Computed values

formula, symmetry, theory, "ħω_p (r2SCAN, incl. any SOC correction) [eV]"
tetragonal WRh6Sn intermetallic, No. 123, "the bands' velocities (r2SCAN, with PBEsol's spin-orbit correction)", 4.30